Calculated properties

Task: estimate the a learned potential, harmonic, on a structure that the potential relaxed and DFT didn't result for trigonal TiNiB6N6F6 (P312).
Answer: ω_upper/ω_lower of the lowest phonon gap (MLIP, 1 if none) 1.01, ZPE (MLIP) 117.8 meV atom⁻¹ and MLIP vibrational entropy S_vib at 298 K 270 J/(mol K)